First-principles data

crystal & symmetry & theory & result \\
\hline
V$_6$GeSi & Pm$\bar{3}$ & r2SCAN meta-GGA & magnetic moment on the vanadium atom 0.16 Bohr magnetons \\
RaSrEuSbO$_6$ & C2/c & r2SCAN meta-GGA & magnetic moment on the europium atom 5.92 Bohr magnetons \\
Ni$_2$Pt$_3$Ag & P$\bar{3}$m1 & r2SCAN meta-GGA & magnetic moment on the nickel atom 1.07 Bohr magnetons \\
TaVO$_4$ & I4$_1$md & r2SCAN+U & magnetic moment on the vanadium atom 1.54 Bohr magnetons \\
NiRu$_2$ & C2/c & r2SCAN meta-GGA & magnetic moment on the nickel atom 0.15 Bohr magnetons; magnetic moment on the ruthenium atom 0.04 Bohr magnetons \\
AgNpBr$_6$ & C2/m & r2SCAN+rVV10 & magnetic moment on the silver atom -0.26 Bohr magnetons; magnetic moment on the neptunium atom 2.86 Bohr magnetons \\
VCoNi$_2$ & P4/mmm & r2SCAN meta-GGA & magnetic moment on the vanadium atom 0.87 Bohr magnetons; magnetic moment on the cobalt atom -0.99 Bohr magnetons \\
Sc$_7$Mg$_2$Co$_2$ & Imm2 & r2SCAN meta-GGA & magnetic moment on the cobalt atom 0.90 Bohr magnetons \\